Computed values

formula & space group & theory & remark & result \\
\hline
HfTi2Al4 & I4/mmm & r2SCAN meta-GGA & - & unit cell volume (14 atoms) 237.1 Å³ \\
rhombohedral Al$_4$C$_3$ & R$\bar{3}$m & r2SCAN meta-GGA & - & unit cell volume (hexagonal axes, 21 atoms) 240.0 Å³ \\
orthorhombic MnFe$_2$Co$_3$Ni$_6$ & Pmm2 & PET-OMat-S (machine-learned potential) & - & unit cell volume 132.9 Å³; number of formula units Z 1; volume per atom 11.07 Å³ \\
cubic Ba$_2$ScBiO$_6$ & Fm$\bar{3}$m & DFT (PBEsol) & - & unit cell volume (Z = 4) 582.7 Å³ \\
orthorhombic KYCdTe$_3$ & Cmcm & HSE06 hybrid DFT & - & unit cell volume 850.3 Å³; number of atoms in the cell 24 \\
rhombohedral CdBiSbTe & R3m & SCAN0 & - & unit cell volume (hexagonal axes) 460.3 Å³; number of formula units Z 3; volume per atom 38.36 Å³ \\
C2N2Te3 & Pnma & DFT-LDA & - & unit cell volume 659.9 Å³; number of atoms in the cell 28 \\
TaCaNO₂ & Imma, orthorhombic & DFT (PBEsol) & - & unit cell volume 255.7 Å³; number of atoms in the cell 20; volume per atom 12.79 Å³ \\
hexagonal MnB$_2$ & P6/mmm & DFT (PBEsol) & not the ground state & unit cell volume (3 atoms) 22.00 Å³ \\
B-type Sc$_2$O$_3$ & - & r2SCAN meta-GGA & - & unit cell volume (30 atoms) 332.1 Å³ \\
rhombohedral CaIrGe$_2$ & R$\bar{3}$m & DFT (PBEsol) & - & unit cell volume (hexagonal axes) 227.4 Å³; number of formula units Z 3; volume per atom 18.95 Å³ \\
orthorhombic Li$_2$MnCl$_4$ & Imma & r2SCAN+U+rVV10 & - & unit cell volume (28 atoms) 564.5 Å³ \\